First-principles data

We ran r²SCAN+U on Cr2MnMgGd4O12 (space group P-1) (remark: the magnetic order is undecided) and found that its magnetic moment per atom is 0.15 μB/atom. When Ta2PbBa3O9 (space group P-3m1) is calculated with r2SCAN meta-GGA, the lowest optical phonon frequency at Γ (imaginary shown as negative) is -101.1 cm^-1. We ran r²SCAN+rVV10 on PbO (space group Imm2) and found that its a-axis hole effective mass is 0.79 mₑ, its hole mass along the b-axis is 1.4 mₑ and its c-axis hole effective mass is 1.4 mₑ. We ran r²SCAN+rVV10 with HSE06 band edges on Fm-3m MgS(100) on R-3m NaInSe2(10-14) and found that its VBO (MgS − NaInSe2) is -0.345 eV and its CBO (MgS − NaInSe2) is 1.71 eV. We ran r2SCAN meta-GGA on MgPtTeO6 (space group P-31c) (at 300 K) and found that its median group speed of heat-carrying modes in the direction of best heat conduction is 2.5 km s⁻¹ and its median lifetime of heat-carrying phonons along the direction of highest thermal conductivity is 17 ps. When MnVSe2 (space group P-4m2) is calculated with rVV10, the cell parameter a is 3.631 Å, the c-axis lattice parameter is 6.093 Å, the mass density is 5.452 g cm⁻³ and the mean distance to the closest neighbouring atom is 2.480 Å. We ran r2SCAN meta-GGA on Li substituting for Pd in PtPd3Al3Ge (space group R3) (1 in 12) and found that its D(E) averaged from about 0.4 eV below to about 0.4 eV above E_F is 0.264 states/eV per atom. We ran r2SCAN meta-GGA on SnIn4Ag (space group Fddd) and found that its ħω_p is 7.09 eV, its root-mean-square Fermi velocity is 10.7 ×10⁵ m/s, its bulk resistivity × electron mean free path is 11.0 ×10⁻¹⁶ Ω m², its smallest principal plasma frequency is 6.80 eV, its largest principal plasma frequency is 7.29 eV and its figure of merit ρλ along the optimal transport axis is 10.5 ×10⁻¹⁶ Ω m².